{"compound": "hexagonal ErNiIn", "space_group": "#189", "method": "DFT (r2SCAN)", "cell volume V [Å³]": 174.7, "number of atoms in the cell": 9}
{"compound": "orthorhombic KGaH₄", "space_group": "#62", "method": "DFT (r2SCAN)", "cell volume V (24 atoms) [Å³]": 355.4, "volume per atom [Å³]": 14.81}
{"compound": "tetragonal SrTiO₃", "method": "rigid-ion Morse (force field)", "remark": "doubtful", "cell volume V (20 atoms) [Å³]": 241.4}
{"compound": "NbMn3Al8", "space_group": "Pmmm", "method": "DFT (r2SCAN)", "cell volume V (12 atoms) [Å³]": 175.0}
{"compound": "ThNiP", "space_group": "I41md", "method": "BEEF-vdW", "cell volume V [Å³]": 222.7, "number of formula units Z": 4}
{"compound": "tetragonal Ga₃NBi₂", "space_group": "#123", "method": "hybrid DFT (HSE06)", "cell volume V [Å³]": 123.2, "number of atoms in the cell": 6}
{"compound": "AgFeS2", "space_group": "P1", "method": "DFT (r2SCAN)", "cell volume V [Å³]": 416.4, "number of formula units Z": 5}
{"compound": "tetragonal YZnCuSi₂", "space_group": "#119", "method": "DFT (LDA)", "cell volume V (10 atoms) [Å³]": 154.7}
{"compound": "trigonal CoPdNiSi₆", "space_group": "#156", "method": "OFR2", "cell volume V (9 atoms) [Å³]": 122.8, "volume per atom [Å³]": 13.64}
{"compound": "tetragonal Ta₃In", "space_group": "#123", "method": "optB86b-vdW", "cell volume V (4 atoms) [Å³]": 74.44}
{"compound": "Ir2B", "space_group": "P21/m", "method": "DFT (r2SCAN)", "cell volume V (6 atoms) [Å³]": 74.28}
{"compound": "MgZn2-type ScFe₂", "method": "DFT (r2SCAN)", "cell volume V (Z = 4) [Å³]": 175.3, "volume per atom [Å³]": 14.61}
{"compound": "trigonal Ta₄W₅", "space_group": "#164", "method": "EAM (force field)", "cell volume V (9 atoms) [Å³]": 150.2}
{"compound": "Ba2PbAs2", "space_group": "Cmc21", "method": "DFT-PBEsol", "cell volume V [Å³]": 665.7, "number of formula units Z": 4}
{"compound": "tetragonal Ni₁₁Ge₂Se₄", "space_group": "#99", "method": "r2SCAN+rVV10", "cell volume V (17 atoms) [Å³]": 231.0}
{"compound": "tetragonal LuSc₂InN", "space_group": "#123", "method": "BEEF-vdW", "cell volume V (Z = 1) [Å³]": 94.66}
{"compound": "monoclinic Ti₂Pt₃Ga", "space_group": "#10", "method": "DFT (r2SCAN)", "cell volume V [Å³]": 91.08, "number of formula units Z": 1}
{"compound": "hexagonal CrTaS₄", "space_group": "#187", "method": "rev-vdW-DF2", "cell volume V (6 atoms) [Å³]": 106.3}
{"compound": "orthorhombic CsNdZnTe₃", "space_group": "#63", "method": "DFT (r2SCAN)", "cell volume V [Å³]": 925.9, "number of formula units Z": 4, "volume per atom [Å³]": 38.58}
{"compound": "YAM (Y₄Al₂O₉)", "method": "DFT (r2SCAN)", "cell volume V (Z = 4) [Å³]": 808.8}
{"compound": "monoclinic BeHBO₃", "space_group": "#9", "method": "DFT (r2SCAN)", "cell volume V [Å³]": 168.0, "number of formula units Z": 4}
{"compound": "cubic LiVIrGa", "space_group": "#216", "method": "r2SCAN+rVV10", "cell volume V (Z = 4) [Å³]": 208.3}
{"compound": "orthorhombic Ta₃SiTe₆", "space_group": "#62", "method": "r2SCAN+rVV10", "cell volume V [Å³]": 1042, "number of formula units Z": 4}
{"compound": "L12 Ti₃Au", "method": "vdW-DF-cx", "cell volume V (4 atoms) [Å³]": 65.13}
{"compound": "hexagonal NdBeSi", "space_group": "#194", "method": "DFT (r2SCAN)", "cell volume V [Å³]": 115.7, "number of formula units Z": 2}
{"compound": "CuV2Si2", "space_group": "P4/mbm", "method": "SevenNet-0 (machine-learned potential)", "cell volume V [Å³]": 125.2, "number of formula units Z": 2}
{"compound": "Hg4CdSe4Te", "space_group": "Imm2", "method": "Stillinger-Weber (force field)", "cell volume V [Å³]": 583.6, "number of formula units Z": 2}
{"compound": "monoclinic Ba₈AgBi₈Cl₃₉", "space_group": "#3", "method": "HSEsol", "cell volume V [Å³]": 1821, "number of formula units Z": 1}
{"compound": "hexagonal Y₃NiPt₂Zn₃", "space_group": "#189", "method": "DFT (r2SCAN)", "cell volume V [Å³]": 169.7, "number of formula units Z": 1}
{"compound": "C18H15BrO3", "space_group": "P21", "method": "r2SCAN+rVV10", "cell volume V (Z = 2) [Å³]": 748.1, "volume per atom [Å³]": 10.11}
{"compound": "trigonal LiCuAl", "space_group": "#156", "method": "DFT (r2SCAN)", "cell volume V (3 atoms) [Å³]": 39.06}
{"compound": "Y6IrTeSe", "space_group": "P-62c", "method": "PET-MAD-S 1.6 (machine-learned potential)", "cell volume V (Z = 2) [Å³]": 468.8}